First-principles data

Q: What does r²SCAN give for the erbium iron germanide ErFe2Ge2 [#139]?
A: The non-4f contribution to the total magnetic moment is 5.27 μB per formula unit, the non-4f contribution to the magnetisation is 0.75 T and the Fermi-level spin polarization in percent (4f moments excluded) is -3.

Q: What does r²SCAN give for DyFe4Al8 intermetallic [#139]?
A: The non-4f contribution to the total magnetic moment is 7.03 μB per formula unit, the non-4f contribution to the magnetisation is 0.43 T and the Fermi-level spin polarization in percent (4f moments excluded) is -45.

Task: estimate the r²SCAN result for Nd5Ga3 [I4/mcm].
Answer: non-4f contribution to the total magnetic moment 1.22 μB per formula unit, non-4f contribution to the magnetisation 0.063 T and Fermi-level spin polarization in percent (4f moments excluded) 6

Q: What does r²SCAN give for Pr2Fe2O3S2 [#139]?
A: The non-4f contribution to the total magnetic moment is 0.00 μB per formula unit.

Q: What does r²SCAN give for SmPu2O6 [P-3m1] (remark: 4f levels left out)?
A: The non-4f contribution to the total magnetic moment is 7 μB per formula unit, the non-4f contribution to the magnetisation is 0.69 T and the Fermi-level spin polarization in percent (4f moments excluded) is 100.

Task: estimate the r²SCAN result for the samarium plutonium nitride Sm2PuN4 [#55].
Answer: non-4f contribution to the total magnetic moment 0.00 μB per formula unit